## Ca4BiNTe in Cmcm, at 600 K
r²SCAN+rVV10 results
κ<sub>lat</sub> (a axis): 2.0 W/(m·K)
lattice thermal conductivity along the b axis: 1.2 W/(m·K)
phonon thermal conductivity parallel to c: 2.0 W/(m·K)